With r2SCAN with HSE06 band edges, we obtain for a vacancy on the oxygen sublattice in V2WO8 (space group Cm) (Wyckoff site 2a, x = 0.0, y = 0, z = 0.62) (remark: further charges may be stable) a unpaired electrons (charge +2) of 0.00 and a unpaired electrons (charge +1) of 1.
With r²SCAN, we obtain for Ca2Sc2Si2O (space group I4/mmm) a rms displacement along one axis at 298 K (Ca) of 0.093 Å, a rms displacement along one axis at 298 K (Sc) of 0.080 Å, a rms displacement along one axis at 298 K (Si) of 0.080 Å and a rms displacement along one axis at 298 K (O) of 0.082 Å.
Calculations on a nitrogen substitutional on oxygen in Li4Ca(BO3)2 (space group Pnnm) (Wyckoff site 4g, x = 0.25, y = 0.86, z = 0) with HSE yield a transition level above valence band (+1/0) of 0.89 eV, a transition level below conduction band (+1/0) of 5.79 eV, a transition level above valence band (0/-1) of 3.17 eV and a transition level below conduction band (0/-1) of 3.52 eV.
Calculations on BaAg2GeSe2S2 (space group C2) with r2SCAN+rVV10 (remark: without LO-TO splitting) yield a highest zone-center phonon frequency of 385 cm-1.